Computed values

ordered ZnSe0.8Te0.2 (I-4m2), (100) biaxial strain, ε = +2%
functional: PBEsol
remark: without LO-TO splitting
ω_max(Γ): 227 cm^-1

mercury beryllium selenide (HgBe3Se4) (P-43m)
functional: PBEsol
remark: without LO-TO splitting
ω_max(Γ): 516 cm^-1

SrPd2SiSb (I4mm)
functional: SevenNet-0 (machine-learned potential)
remark: without LO-TO splitting
ω_max(Γ): 256 cm^-1

ordered ZnSe0.5Te0.5 (P3m1)
functional: PET-MAD-S 1.6 (machine-learned potential)
remark: without LO-TO splitting
ω_max(Γ): 234 cm^-1

BaAg2GeSe4 (I222)
functional: r2SCAN+rVV10
remark: without LO-TO splitting
ω_max(Γ): 279 cm^-1

Zr-Au-Cu compound ZrAuCu4 (P6/mmm)
functional: r2SCAN
remark: without LO-TO splitting
ω_max(Γ): 231 cm^-1

ordered In0.875Al0.125N (Amm2)
functional: PBEsol
remark: without LO-TO splitting
ω_max(Γ): 612 cm^-1

PbAl2Si2O8 (P-3)
functional: PBEsol
remark: without LO-TO splitting
ω_max(Γ): 1144 cm^-1

AgSb3S6 (C2/m)
functional: PET-OMAD-S (machine-learned potential)
remark: without LO-TO splitting
ω_max(Γ): 320 cm^-1

Hf-Ni-Pb compound HfNiPb (Pnma)
functional: PET-OMat-S (machine-learned potential)
remark: without LO-TO splitting
ω_max(Γ): 196 cm^-1

yttrium gallium oxide (Y4Ga2O9) (P21/c)
functional: r2SCAN
remark: without LO-TO splitting
ω_max(Γ): 807 cm^-1

half-Heusler ZrRuTe
functional: r2SCAN
remark: without LO-TO splitting
ω_max(Γ): 210 cm^-1

ZnSiAs2 (R3m), 1.5 GPa
functional: PBEsol
remark: without LO-TO splitting
ω_max(Γ): 434 cm^-1

Cd2YAsO6 (R3)
functional: MACE-MPA-0 (machine-learned potential)
remark: without LO-TO splitting
ω_max(Γ): 684 cm^-1

Ca2Zn3Se4Te (R3m)
functional: PBEsol
remark: without LO-TO splitting
ω_max(Γ): 274 cm^-1

Zr-Au-Ag compound Zr2Au3Ag (P4mm)
functional: PET-OMat-S (machine-learned potential)
remark: without LO-TO splitting
ω_max(Γ): 180 cm^-1

Sr2AuO2Br (R-3m)
functional: SevenNet-l3i5 (machine-learned potential)
remark: without LO-TO splitting
ω_max(Γ): 522 cm^-1

rock-salt TaC (Fm-3m), +1.6% biaxial strain in the (001) plane
functional: PBEsol
remark: without LO-TO splitting
ω_max(Γ): 573 cm^-1

BSi2Bi (I-42d)
functional: r2SCAN
remark: without LO-TO splitting
ω_max(Γ): 671 cm^-1

KGaSiSeS3 (P1)
functional: r2SCAN
remark: without LO-TO splitting
ω_max(Γ): 514 cm^-1

BeCu2SiS4 (I-42m), +3% biaxial strain in the (100) plane, other dimensions held
functional: PBEsol
remark: without LO-TO splitting
ω_max(Γ): 535 cm^-1

K2HOCl (P21/m)
functional: PBEsol
remark: without LO-TO splitting
ω_max(Γ): 3647 cm^-1

Ru-Rh-Ga compound RuRhGa2 (P4/mmm)
functional: LDA
remark: without LO-TO splitting
ω_max(Γ): 266 cm^-1

KNaAu2Te2 (Amm2)
functional: MACE-MPA-0+D3(BJ) (machine-learned potential)
remark: doubtful: it relaxed to a cell whose proportions differ from the given one's by over 8%; without LO-TO splitting
ω_max(Γ): 202 cm^-1